According to MS-PBEl, Pd2HfBaSb2 (P-3m1, No. 164) has a unit cell volume of 147.3 Å³, a number of atoms in the cell of 6 and a volume per atom of 24.55 Å³.
At the r²SCAN+rVV10 level, Sr3GeN3 (R-3, No. 148) shows a unit cell volume (hexagonal axes, 42 atoms) of 785.0 Å³.
According to DFT-PBEsol, ZrHf4N4 (I4/m, No. 87) has a unit cell volume (18 atoms) of 229.5 Å³.
At the r²SCAN+rVV10 level, Mo4S5Se3 (Pm, No. 6) shows a unit cell volume of 233.6 Å³ and a number of formula units Z of 1.
According to r²SCAN+rVV10, Sn2TeI2 (R-3m, No. 166) has a unit cell volume (hexagonal axes) of 556.0 Å³, a number of atoms in the cell of 15 and a volume per atom of 37.07 Å³.
At the PET-MAD-S 1.6 (machine-learned potential) level, CuMg2Sr (Cmcm, No. 63) shows a unit cell volume of 405.4 Å³ and a number of atoms in the cell of 16.
According to optB88-vdW, tetragonal InTlSe2 has a unit cell volume of 468.9 Å³ and a number of atoms in the cell of 16.
According to Stillinger-Weber (force field), ZnHg4SeTe4 (R3m, No. 160) has a unit cell volume (hexagonal axes) of 942.2 Å³ and a number of formula units Z of 3.
According to DFT (LDA), Mn2WGe (P4/mmm, No. 123) has a unit cell volume of 48.54 Å³, a number of formula units Z of 1 and a volume per atom of 12.14 Å³.
According to DFT-PBEsol, InGaAl2Sb3As (Pm) has a unit cell volume of 230.5 Å³ and a number of atoms in the cell of 8.
At the r²SCAN+rVV10 level, CsGdS2 (P63/mmc) shows a unit cell volume (8 atoms) of 233.8 Å³.
At the HSEsol level, Ga2Hg3Cu2S2Cl6 (C2/c, No. 15) shows a unit cell volume of 1650 Å³, a number of atoms in the cell of 60 and a volume per atom of 27.50 Å³.
At the DFT-PBEsol level, Al2Sc6O (Fm-3m, No. 225) shows a unit cell volume of 669.3 Å³ and a number of atoms in the cell of 36.
At the DFT-r2SCAN level, V3Ga2O8 (Cmce, No. 64) shows a unit cell volume (Z = 4) of 553.8 Å³.
At the HSE12 level, Sr2CuO3 (Immm) shows a unit cell volume (12 atoms) of 172.8 Å³.
According to PET-MAD-S 1.6 (machine-learned potential), Pd3Ir2 (C2/m, No. 12) has a unit cell volume of 145.7 Å³ and a number of atoms in the cell of 10.
According to r²SCAN+rVV10, AgInAl4Te8 (C2) has a unit cell volume of 893.5 Å³ and a number of atoms in the cell of 28.
According to CHGNet 0.3.0 (machine-learned potential), HfVCSi (R3m) has a unit cell volume (hexagonal axes) of 163.0 Å³ and a number of atoms in the cell of 12.
At the MACE-MPA-0 (machine-learned potential) level, ScGaN2 (P-4m2, No. 115) shows a unit cell volume of 52.59 Å³ and a number of atoms in the cell of 4.
At the r²SCAN+U level, Al2PuCmO6 (Cm, No. 8) shows a unit cell volume (20 atoms) of 211.6 Å³.
At the PBE+U level, Mn4MoBa5O15 (Cmmm, No. 65) shows a unit cell volume of 664.5 Å³ and a number of atoms in the cell of 50.
At the LAK level, chalcopyrite CuInSe2 (I-42d) shows a unit cell volume of 414.9 Å³ and a number of formula units Z of 4.
According to DFT-r2SCAN, Sc2Ca6O9 (P-3m1, No. 164) has a unit cell volume of 219.8 Å³, a number of atoms in the cell of 17 and a volume per atom of 12.93 Å³.
At the DFT-r2SCAN level, Tl6TeI4 (P4/mnc, No. 128) shows a unit cell volume of 874.3 Å³ and a number of formula units Z of 2.
According to DFT-HSE06, CaSr3S4 (P4/mmm, No. 123) has a unit cell volume of 211.7 Å³ and a number of formula units Z of 1.
At the vdW-DF-cx level, PdFe (R-3m, No. 166) shows a unit cell volume (hexagonal axes, 6 atoms) of 79.83 Å³.
At the PET-MAD-S 1.6 (machine-learned potential) level, CaY2Te3 (Immm) shows a unit cell volume of 362.8 Å³ and a number of atoms in the cell of 12.
According to DFT-HSE06, Mn3Si (Pm-3m, No. 221) (remark: doubtful) has a unit cell volume (4 atoms) of 62.97 Å³.
According to DFT-r2SCAN, MoFeBa2O6 (P4/mmm, No. 123) (remark: doubtful) has a unit cell volume (10 atoms) of 132.1 Å³.
According to DFT (LDA), NaKS (P6_3/mmc, No. 194) (remark: doubtful: it relaxed to a cell whose proportions differ from the given one's by over 8%) has a unit cell volume (Z = 2) of 137.7 Å³ and a volume per atom of 22.94 Å³.
According to DFT-r2SCAN, Bi4Au5 (I4/mmm, No. 139) has a unit cell volume (18 atoms) of 424.6 Å³.
According to r²SCAN+rVV10, BiEu2O4Cl (P4mm, No. 99) has a unit cell volume of 134.3 Å³ and a number of atoms in the cell of 8.